First-principles data

Within DFT (PBEsol), a (101)-cut slab of Bi1 F2 Sr2 (~8 Å thick, indexed on the ordered crystal's axes, outermost F replaced by H) is found to have a thickness between the outermost atoms of 6.232 Å and a distance from a substituted site to the nearest host atom in the film of 2.391 Å.
The point defect Vac_Cr⁰ in a sheet of Br4 Cr1 Li1 (36-atom supercell) was studied in r2SCAN meta-GGA, where its thickness between the outermost atoms equals 3.017 Å, its mean outward displacement of first-shell atoms from the defect site equals 0.097 Å and its largest atomic shift in the host crystal equals 0.200 Å.